Calculated properties

compound, symmetry, theory, result
C11H13N5O4S, P-1, r²SCAN+rVV10, ⟨q_Bader⟩(C) 0.58 e; ⟨q_Bader⟩(H) 0.17 e; ⟨q_Bader⟩(O) -1.27 e; ⟨q_Bader⟩(N) -1.29 e; ⟨q_Bader⟩(S) 3.03 e
Mg2Pd3Ag, P4/mmm, DFT-r2SCAN, ⟨q_Bader⟩(Mg) 1.58 e; ⟨q_Bader⟩(Pd) -1.07 e; ⟨q_Bader⟩(Ag) 0.05 e
AgNpO4, P21/c, DFT-r2SCAN, ⟨q_Bader⟩(Ag) 0.85 e; ⟨q_Bader⟩(Np) 2.94 e; ⟨q_Bader⟩(O) -0.95 e
YSc2GaC, P4/mmm, DFT-r2SCAN, ⟨q_Bader⟩(Y) 1.63 e; ⟨q_Bader⟩(Sc) 1.54 e; ⟨q_Bader⟩(Ga) -2.31 e; ⟨q_Bader⟩(C) -2.39 e